First-principles data

- rhombohedral RbNdO₂ (space group R3̄m): DFT-r2SCAN (remark: 4f moments left out) total spin moment 0.00 μB per formula unit
- Mn3O2S (space group C2221): DFT-PBE magnetic moment 0.00 μB per formula unit
- NpO3F (space group Cmcm): r2SCAN+rVV10 total magnetic moment per formula unit 0.00 μB
- Co20Al3C6 (space group Fm-3m): DFT-PBE (remark: another spin order may be lower) total magnetic moment 15.40 μB per formula unit
- tetragonal Co₄Ni₆CuRu (space group I4/mmm): DFT-PBEsol (remark: another spin order may be lower) net magnetic moment 11.51 μB per formula unit
- trigonal Mn₄Ta₂O₉ (space group P3̄c1): PBE+U magnetic moment 0.00 μB/formula unit
- ZrNBr (space group R-3m): r2SCAN+rVV10 total magnetic moment per formula unit 0.00 μB
- Ca8Ge15RuO40 (space group Pm): r2SCANh (remark: the magnetic order is undecided) magnetic moment 2.00 μB/formula unit